[r²SCAN+D4] SbSBr (space group Pmc21): conventional cell volume (Z = 4) = 332.0 Å³, volume per atom = 27.67 Å³
[PBEsol] BaSrYTaO6 (space group I-4): unit cell volume = 286.4 Å³, number of atoms in the cell = 20
[r²SCAN+rVV10] Ag2CoGe2Te5 (space group R-3m): unit-cell volume (hexagonal axes, 30 atoms) = 751.8 Å³
[PET-OMat-S (machine-learned potential)] Y3Lu3Ru4Ni2 (space group I4/mmm): conventional cell volume = 453.6 Å³, number of atoms in the cell = 24
[BLYP] Tb3Fe5O12 (space group Ia-3d): conventional cell volume (160 atoms) = 1994 Å³
[r2SCAN] Sr2In6Cd (space group P-3m1): cell volume V = 251.8 Å³, number of atoms in the cell = 9
[MACE-MPA-0 (machine-learned potential)] Mg2Sc6O (space group Fm-3m): unit cell volume = 760.0 Å³, number of formula units Z = 4
[r²SCAN+rVV10] NaLi3Mn4F20 (space group I41/a): conventional cell volume = 1313 Å³, number of formula units Z = 4
[r²SCAN+rVV10] NbI3 (space group Pmmn): unit cell volume = 575.7 Å³, number of formula units Z = 4, volume per atom = 35.98 Å³
[r²SCAN+rVV10] Ga2Al2SnSb2Se (space group Fmm2): cell volume V (32 atoms) = 888.3 Å³
[r2SCAN] Sc2GaO4 (space group P21/c): unit cell volume = 346.6 Å³, number of formula units Z = 4, volume per atom = 12.38 Å³
[HSE06] Ba2TcH7 (space group Cm): volume of the conventional unit cell (Z = 2) = 283.6 Å³